DFT results

We ran r2SCAN+rVV10 on AsLa₅NSb₂ in P4/mmm and found that its absorption of a small sphere in water (400 to 700 nm) is 11 μm²/μm³ and its absorption of a small sphere in water (700 to 1350 nm) is 12 μm²/μm³.
When Pd₂Si₂Tm in I4/mmm is calculated with DFT-r2SCAN, the absorption of a small sphere in water (400 to 700 nm) is 27 μm²/μm³ and the absorption of a small sphere in water (700 to 1350 nm) is 5.6 μm²/μm³.
When GaLi₄Mg in P6/mmm is calculated with DFT-r2SCAN, the absorption of a small sphere in water (400 to 700 nm) is 33 μm²/μm³ and the absorption of a small sphere in water (700 to 1350 nm) is 4.1 μm²/μm³.
We ran DFT-r2SCAN on Sr3MgCu3 in Cmcm and found that its absorption of a small sphere in water (400 to 700 nm) is 40 μm²/μm³ and its absorption of a small sphere in water (700 to 1350 nm) is 4.8 μm²/μm³.
We ran DFT-r2SCAN on DyCu4Al8 in I4/mmm and found that its absorption of a small sphere in water (400 to 700 nm) is 8.9 μm²/μm³ and its absorption of a small sphere in water (700 to 1350 nm) is 3.4 μm²/μm³.
We ran DFT-r2SCAN on Al₈PtY₂ in P4/mmm and found that its absorption of a small sphere in water (400 to 700 nm) is 11 μm²/μm³ and its absorption of a small sphere in water (700 to 1350 nm) is 5.3 μm²/μm³.
When Cu₄PdPt in F4̄3m is calculated with DFT-r2SCAN, the absorption of a small sphere in water (400 to 700 nm) is 15 μm²/μm³ and the absorption of a small sphere in water (700 to 1350 nm) is 5.1 μm²/μm³.
When CoFeGaRh in F4̄3m is calculated with DFT-r2SCAN, the absorption of a small sphere in water (400 to 700 nm) is 12 μm²/μm³ and the absorption of a small sphere in water (700 to 1350 nm) is 6.4 μm²/μm³.
When Mg₂P₂Rh₅Si in P4/mbm is calculated with DFT-r2SCAN, the absorption of a small sphere in water (400 to 700 nm) is 17 μm²/μm³ and the absorption of a small sphere in water (700 to 1350 nm) is 6.0 μm²/μm³.
We ran DFT-r2SCAN on GeMnNiRu in F4̄3m and found that its absorption of a small sphere in water (400 to 700 nm) is 12 μm²/μm³ and its absorption of a small sphere in water (700 to 1350 nm) is 6.2 μm²/μm³.
We ran DFT-r2SCAN on YMn4B in P6/mmm and found that its absorption of a small sphere in water (400 to 700 nm) is 16 μm²/μm³ and its absorption of a small sphere in water (700 to 1350 nm) is 5.6 μm²/μm³.
When Th3BSe2 in C2/m is calculated with r2SCAN+rVV10, the absorption of a small sphere in water (400 to 700 nm) is 20 μm²/μm³ and the absorption of a small sphere in water (700 to 1350 nm) is 12 μm²/μm³.
When Au₄InSn₅ in Immm is calculated with DFT-r2SCAN, the absorption of a small sphere in water (400 to 700 nm) is 14 μm²/μm³ and the absorption of a small sphere in water (700 to 1350 nm) is 2.5 μm²/μm³.
When Ge₆Pr₂Zn₃ in Cmcm is calculated with DFT-r2SCAN, the absorption of a small sphere in water (400 to 700 nm) is 9.0 μm²/μm³ and the absorption of a small sphere in water (700 to 1350 nm) is 3.5 μm²/μm³.
We ran DFT-r2SCAN on AlNi₆Pd in P4/mmm and found that its absorption of a small sphere in water (400 to 700 nm) is 17 μm²/μm³ and its absorption of a small sphere in water (700 to 1350 nm) is 3.8 μm²/μm³.
We ran DFT-r2SCAN on Ir₅Ti₄Y in P4/mmm and found that its absorption of a small sphere in water (400 to 700 nm) is 9.4 μm²/μm³ and its absorption of a small sphere in water (700 to 1350 nm) is 5.3 μm²/μm³.
We ran DFT-r2SCAN on As₂BaNi₃ in C2/m and found that its absorption of a small sphere in water (400 to 700 nm) is 24 μm²/μm³ and its absorption of a small sphere in water (700 to 1350 nm) is 8.7 μm²/μm³.
We ran DFT-r2SCAN on AgGa₂La₂ in C2/m and found that its absorption of a small sphere in water (400 to 700 nm) is 20 μm²/μm³ and its absorption of a small sphere in water (700 to 1350 nm) is 5.8 μm²/μm³.
When CaGa₄LaRh₂ in Amm2 is calculated with DFT-r2SCAN, the absorption of a small sphere in water (400 to 700 nm) is 19 μm²/μm³ and the absorption of a small sphere in water (700 to 1350 nm) is 5.7 μm²/μm³.
When MoPd2Si3 in Pmc21 is calculated with DFT-r2SCAN, the absorption of a small sphere in water (400 to 700 nm) is 9.9 μm²/μm³ and the absorption of a small sphere in water (700 to 1350 nm) is 5.0 μm²/μm³.
We ran DFT-r2SCAN on Ca4Ag2ZnGa in R-3m and found that its absorption of a small sphere in water (400 to 700 nm) is 36 μm²/μm³ and its absorption of a small sphere in water (700 to 1350 nm) is 4.7 μm²/μm³.
We ran DFT-r2SCAN on GaSiY in Imma and found that its absorption of a small sphere in water (400 to 700 nm) is 14 μm²/μm³ and its absorption of a small sphere in water (700 to 1350 nm) is 4.5 μm²/μm³.
When Bi₂CuPd₅ in Pmma is calculated with DFT-r2SCAN, the absorption of a small sphere in water (400 to 700 nm) is 16 μm²/μm³ and the absorption of a small sphere in water (700 to 1350 nm) is 4.6 μm²/μm³.
We ran DFT-r2SCAN on CrPdRh₂ in P4/mmm and found that its absorption of a small sphere in water (400 to 700 nm) is 9.8 μm²/μm³ and its absorption of a small sphere in water (700 to 1350 nm) is 2.3 μm²/μm³.